First-principles data

the study of doping limits (r2SCAN+rVV10, against HSE06's band edges) gives HfNI in R-3m a p-type pinning energy relative to the VBM of -0.28 eV, an n-type doping limit below the conduction band minimum of -0.57 eV and a higher of the two doping limits, each measured into the gap from its band edge of -0.28 eV.